First-principles data

* ZrNb2ReS8 in P3m1: vdW-DF (remark: doubtful: a missing or small moment may come from starting with too little spin, or none) net magnetic moment μ 0.00 μ_B/atom
* tetragonal Ir₅Hf₄Ca in P4/mmm: DFT-r2SCAN electronic density of states N(EF) with SO coupling 0.59 per eV per atom, E_coh with spin-orbit coupling 6.71 eV per atom
* ZrCo2B2 in P21/m: DFT-r2SCAN real relative permittivity (n² − k²) at 633 nm 0.74, imaginary part of the dielectric constant at a wavelength of 633 nm 24
* monoclinic AlZn₂Pd₈ in C2/m: DFT-r2SCAN 400–700 nm absorption cross section per volume of a sphere in water in the small-particle limit 18 μm²/μm³, 700–1350 nm absorption cross section per volume of a sphere in water in the small-particle limit 4.4 μm²/μm³